Compound  Space group  Theory  Remark  Ea(H2O(g) dissociative adsorption, RPBE) [eV]
rhombohedral HfZrC2 (10-14)  R-3m  RPBE  on (10−14), with the saddle 0.03 eV below the gas  0.00